Simulation summary

Q: What does HSE06 + SOC give for electrons as charge carriers in Cu2SnS3 (dicopper tin trisulfide) (space group Cmc21, #36)?
A: The Seebeck coefficient at 300 K and a carrier concentration of 1e+18 cm⁻³ is -242 μV K⁻¹, the Seebeck coefficient at 300 K and a carrier concentration of 1e+19 cm⁻³ is -90 μV K⁻¹ and the Seebeck coefficient at 300 K and a carrier concentration of 1e+20 cm⁻³ is -28 μV K⁻¹.